Task: estimate the Boltzmann equation in r²SCAN+U result for α-Mg2V2O7 (P21/c).
Answer: wave-like tunneling fraction of the lattice thermal conductivity at 300 K from the Boltzmann transport equation with r2SCAN+U 8.93 %, κ_lat anisotropy ratio (max/min) at 300 K from BTE calculations using r2SCAN with a Hubbard U correction 1.21, lattice thermal conductivity along the least conductive direction at 300 K (BTE, r2SCAN+U) 6.12 W/(m·K), mean relative phonon linewidth at 300 K (BTE, r2SCAN+U) 1.43 % and r2SCAN+U direction-averaged lattice thermal conductivity κ_L at 300 K 6.96 W/(m·K)

Task: estimate the Boltzmann equation in r²SCAN+U result for MgV5O12 (P1).
Answer: wave-like tunneling fraction of the lattice thermal conductivity at 300 K from the Boltzmann transport equation with r2SCAN+U 23.14 % and mean relative phonon linewidth at 300 K (BTE, r2SCAN+U) 3.49 %

Q: What does Boltzmann equation in r²SCAN+U give for pyrophanite (TiMnO₃) (R3̄, No. 148)?
A: The wave-like tunneling fraction of the lattice thermal conductivity at 300 K from the Boltzmann transport equation with r2SCAN+U is 6.00 % and the average frequency-normalised phonon broadening at 300 K at the r2SCAN+U level is 2.5 %.